First-principles data

At the r²SCAN level, WCo2N3 [Imm2] shows a mean atomic volume of 11.3 Å³/atom.